DFT results

| Formula | Symmetry | Theory | C44 [GPa] | ν (Hill average) | vL (polycrystal) [km s⁻¹] | Transverse elastic wave velocity in the polycrystal [km s⁻¹] | Debye temperature from elastic constants [K] |
|---|---|---|---|---|---|---|---|
| CaPd2Zn2 | I4/mmm | PET-OMat-S (machine-learned potential) | 23.19 | 0.361 | 3.945 | 1.841 | 230.5 |